DFT results

Compound; Space group; Functional; Remark; Result
Ta6PdPt; Pm-3; HSE06; -; "volume of the conventional unit cell 136.9 Å³; number of atoms in the cell 8; volume per atom 17.11 Å³"
TiGa3N4; Pm-3m; r²SCAN; -; "cell volume (Z = 1) 77.44 Å³; volume per atom 9.680 Å³"
LaV₂; P6/mmm; PBEsol+U; "not the ground state; doubtful"; "cell volume V 59.50 Å³; number of atoms in the cell 3; volume per atom 19.83 Å³"
PtPoI; P4₂/mmc; r2SCAN+rVV10; -; "volume of the unit cell (12 atoms) 370.0 Å³; volume per atom 30.83 Å³"